DFT results

## triclinic Cu3K5O4 (P-1, no. 2)
r2SCAN+U, harmonic, at constant volume results
harmonic lattice specific heat at T = 298 K at the r²SCAN+U level: 265 J/(mol K)

## orthorhombic CuO4Pd3 (Pmna, no. 53)
r2SCAN+U, harmonic, at constant volume results
harmonic lattice specific heat at T = 298 K at the r²SCAN+U level: 152.8 J/(mol K)

## beta-vanadium pentoxide (V2O5)
r2SCAN+U+rVV10, harmonic, at constant volume results
harmonic lattice specific heat at T = 298 K at the r²SCAN+U level: 123.9 J/(mol K)
experiment: V2O5 (Pmmn): heat capacity 127.3 J/(mol K) (298 K)

## monoclinic MoO6Ra2Sr (C2/m, no. 12), element: Sr
r2SCAN+U, harmonic, at constant volume results
harmonic lattice specific heat at T = 298 K at the r²SCAN+U level: 209 J/(mol K)